First-principles data

- Mg15Hf16OsN32 [P-4m2], temperature: 300, carriers: holes, doping: 19: r2SCAN meta-GGA second-best-axis μ_p at 300 K computed with AMSET 15 cm²/Vs, polar optical phonon (POP) fraction of intrinsic hole scattering at 300 K 75 %, 1/τ_POP (holes, pure crystal, 300 K) 30.3 per ps, μ_p from AMSET at 300 K and 10¹⁹ holes/cm³ 10 cm²/Vs, AMSET-predicted p-type electrical conductivity at a carrier density of 10¹⁹ cm⁻³ and T = 300 K 16 S/cm, (S²σ)_max for hole doping along the highest-PF axis (AMSET, T = 300 K) 13.9 μW/(cm K²)